Calculated properties

HSE06 predicts that tetragonal Cu9Zn2Ge (P4/mmm, No. 123) has a volume of the conventional unit cell (12 atoms) of 150.6 Å³.
r2SCAN+rVV10 predicts that monoclinic CsPdBi (P2_1/m, No. 11) has a conventional cell volume (6 atoms) of 208.4 Å³ and a volume per atom of 34.73 Å³.